Simulation summary

DFT-r2SCAN run on Y₆Ga₂Al (P-62m) finished: minimum Y–Ga interatomic distance = 3.00 Å, minimum Y–Al interatomic distance = 3.04 Å